Calculated properties

InZnZr4C2 (P-6m2), Ga-for-Zn substitution (GaZn), sublattice concentration 1/4 by r2SCAN+SOC -> substitution energy -1.0 eV
Al5Cu7Zr (Cm), Cd-for-Al substitution (CdAl) (next to 5 Al, 8 Cu and 1 Zr), sublattice concentration 1/10 by DFT-LDA (remark: doubtful: it includes the strain energy of another functional's geometry) -> substitution energy 1.0 eV
Al2Ga5InN8 (P-4m2), P-for-N substitution (PN) (next to 1 Al and 3 Ga), sublattice concentration 1/16 by TM (remark: doubtful: it includes the strain energy of another functional's geometry) -> substitution energy 2.0 eV
AlRh2Mg (P4/mmm), Cd-for-Mg substitution (CdMg), sublattice concentration 1/8 by GGA-PBEsol -> substitution energy 0.7 eV
alpha-MoNiO4, Ta-for-Ni substitution (TaNi) (site 1 of 2), sublattice concentration 1/4 by vdW-DF-cx (remark: doubtful: it includes the strain energy of another functional's geometry) -> substitution energy -4.2 eV
Cd4GeSe6 (Cc), In-for-Cd substitution (InCd) (site 2 of 4), sublattice concentration 1/16 by r2SCAN+D3(BJ) (remark: doubtful: it includes the strain energy of another functional's geometry) -> substitution energy 0.7 eV
InPd3 (Pm-3m), Lu-for-In substitution (LuIn), sublattice concentration 1/8 by optPBE-vdW -> substitution energy -2.0 eV
AgS2 (Fmmm), Cu-for-Ag substitution (CuAg), sublattice concentration 1/10 by HSE06+D3(BJ) (remark: doubtful: it includes the strain energy of another functional's geometry) -> substitution energy -0.2 eV